Be2Sn2As3P in C2, monoclinic / r2SCAN meta-GGA / modulus of elasticity in shear: 49 GPa / modulus of elasticity: 119 GPa